Calculated properties

With r2SCAN meta-GGA, we obtain for Ce2 N1 O1 Se1 (P3m1) an E_hull of 0.0 meV atom⁻¹, a cohesive energy of 6.23 eV per atom, a density of states at the Fermi level of 0.99 per eV per atom, a band-structure Sommerfeld coefficient γ_band of 11.70 mJ/(mol K²) and a density of 6.74 g/cm^3.
Calculations on Al4 Ca2 Sr1 (Immm) with r2SCAN meta-GGA yield an E_hull of 63 meV atom⁻¹, a cohesive energy of 3.16 eV per atom, a density of states at the Fermi level of 0.49 per eV per atom, a band-structure Sommerfeld coefficient γ_band of 8.12 mJ/(mol K²) and a density of 2.40 g/cm^3.